Q: What does DFT-r2SCAN give for CrIrO₆ (chromium iridium oxide) [R3̄, #148]?
A: The magnetic moment per formula unit is 0.00 μB.

Task: estimate the DFT-PBEsol result for Mg2Co3O5 [Imm2] (remark: another spin order may be lower).
Answer: magnetic moment per formula unit 8.98 μB